CrNi5Sb (#123) by r2SCAN meta-GGA → Cr 3d partial density of states at the Fermi level per eV per Cr atom 0.95, Ni 3d partial density of states at the Fermi level per eV per Ni atom 0.44, Sb 5s partial density of states at the Fermi level per eV per Sb atom 0.067, Sb 5p partial density of states at the Fermi level per eV per Sb atom 0.15
FeNiSn4 (#124) by r2SCAN meta-GGA → spontaneous magnetization 0.22 T, spin polarization at the Fermi level 34 %